With DFT-LDA, we obtain for F6 Ir1 Pb1 (space group #148) a density of states N(E) averaged over approximately EF ± 0.2 eV of 0.885 states/eV per atom, a spin polarisation in the vicinity of the Fermi level of -83.45 % and a highest spin magnetic moment among all atomic sites of 0.624 μB.
Calculations on O3 Pd1 Zn1 (space group #148) with r2SCAN meta-GGA yield a Zn phonon band center of 171 1/cm, a Pd phonon band center of 267 1/cm and an O phonon band center of 468 1/cm.
Calculations on F (space group R-3m) (at 2 GPa) with rVV10 (remark: doubtful: two programs disagree under rVV10) yield a V/N of 12 Å3/atom.
Calculations on a random alloy of ZnSiAs1.25P0.75 (space group I-42d) with HSE06 hybrid DFT yield a theoretical fundamental gap including spin–orbit effects of 1.72 eV and a theoretical bowing parameter b of the energy gap of 0.36 eV.
Calculations on ordered Sr2PI0.5Br0.5 (space group #166) with r2SCAN+rVV10 yield a V/N of 33 Å3/atom.
Calculations on the (100) surface of Ti4CoCu3 (space group I4mm) (10.7 Å film) with HSE06 hybrid DFT (remark: doubtful: it includes the strain energy of another functional's geometry) yield a surface energy of 1.9 J/m².
Calculations on Mg6 Pd5 Sb1 (space group #71) with r2SCAN meta-GGA yield an interband imaginary permittivity ε″ at 3 eV of 7.5 and an interband imaginary permittivity ε″ at 5 eV of 4.4.
Calculations on Ca4MgZn5 (space group P4/mmm) with r2SCAN meta-GGA yield an unscreened Drude ħω_p of 5.93 eV, a minimum unscreened ħω_p over polarizations of 5.75 eV, a lowest-energy plasmon of 11.46 eV, a quasi-static Q_LSPR (−ε1/ε2) at 633 nm of 0.80, a solar energy absorption of an opaque layer of 26 % and a daylight transmittance of a 10 nm film of 37 %.